DFT results

At the r2SCAN+U with independent particles and r2SCAN+U's gap level, TiVO3 in R-3 shows a variation of the optical absorption onset with polarisation of 0.00 eV, an ion-clamped dielectric constant within the independent-particle approximation (IPA) of 9.43, a linear absorption coefficient at a wavelength of 589 nm of 33.03 per μm and a photovoltaic efficiency limit for an absorber thickness of 30 nm of 17.7 %.

At the r2SCAN+rVV10 with independent particles and HSE06's gap level, Al2GeSe in #122 (gap: HSE06, wavelength: 589, thickness: 500) shows a variation of the optical absorption onset with polarisation of 0.04 eV, a linear absorption coefficient at a wavelength of 589 nm of 0.04 per μm, a photovoltaic efficiency limit for an absorber thickness of 500 nm of 10.1 % and an ion-clamped dielectric constant within the independent-particle approximation (IPA) of 8.98.